K2Fe2O3F2 (C2/m) by PBE+U -> net moment per formula unit 0.00 μB
Ni2Sc5Y (#38) by PBE -> magnetic moment 0.00 μB/formula unit
Ni2MoFe2 (#12) by PBEsol (remark: another spin order may be lower) -> M_tot 5.21 μB per formula unit
europium monosilicide (#63) by r2SCAN -> net magnetic moment 7.2 μB per formula unit
PrAuGe (P63mc) by optPBE-vdW (remark: other calculations of this phase find no net moment) -> magnetic moment per formula unit 2.11 μB
Ga2Al2Mn3YO12 (#12) by PBEsol (remark: not the ground state) -> total magnetic moment 12.0 μB per formula unit
MgInSe2 (P4/mmm) by r2SCAN -> net magnetic moment 0.00 μB per formula unit
Sr2Ge3O8 (P63mc) by r2SCAN -> M_tot 0.00 μB per formula unit
Mo2HfO5 (#15) by r²SCAN+rVV10 (remark: the magnetic order is undecided) -> magnetic moment 0.36 μB per formula unit
chromium(II,III) fluoride (#15) by r²SCAN+rVV10 -> magnetic moment 0.00 μB per formula unit
Pd4Co2Ge2Si (#6) by PBE (remark: another spin order may be lower) -> total spin moment 1.70 μB per formula unit
LiKS (#129) by r2SCAN -> magnetic moment per formula unit 0.00 μB
In2RuO6 (P321) by r2SCAN -> total magnetic moment 2.00 μB per formula unit
Nb18Ti5CuO36 (#1) by r²SCAN+U (remark: the magnetic order is undecided) -> total spin moment 1.05 μB/formula unit
Sr3Cl2F4 (#129) by r²SCAN+rVV10 -> net moment 0.00 μB/formula unit
Ni2FeNb (#123) by OFR2 -> magnetic moment 0.86 μB per formula unit
GaInMo2O8 (#44) by r2SCAN (remark: another spin order may be lower) -> net moment 2.00 μB/formula unit
Cs2Sn2BrCl5 (Pmc21) by r²SCAN+rVV10 -> magnetic moment per formula unit 0.00 μB
Al5RuU (#123) by optB86b-vdW (remark: not the ground state) -> magnetic moment 1.66 μB per formula unit
VLaNaO4 (#129) by r2SCAN -> M_tot 0.00 μB per formula unit
Dy2Pt3Si5 (Ibam) by r2SCAN (remark: 4f moments left out) -> total magnetic moment 0.00 μB/formula unit
Ta3Os (Pm-3n) by r2SCAN -> total magnetic moment 0.00 μB/formula unit
PtSn2Mo2S10 (#164) by rVV10 -> total spin moment 0.22 μB/formula unit
Cu3Hf8Y2Ca3SrTe6 (#65) by r2SCAN -> total spin moment per formula unit 0.00 μB